Calculated properties

Calculations on RbSO4F (space group P-1, no. 2) with r2SCAN yield a net moment of 0.00 μB/formula unit.
With r2SCAN+U, we obtain for Cu3Mn3Te2O16 (space group Cm, no. 8) a net magnetic moment of 2.00 μB/formula unit.